According to PBEsol, Rb₂SnBrCl₅ (space group I4mm, tetragonal) has a cell volume (18 atoms) of 530.1 Å³ and a volume per atom of 29.45 Å³.